Computed values

crystal; symmetry; theory; result
potassium triniobate; Cmcm; HSE06; unit cell volume (Z = 4) 729.1 Å³
Ag3Hg2In3Te8; P-4; r2SCAN; "volume of the conventional unit cell 550.9 Å³; number of formula units Z 1"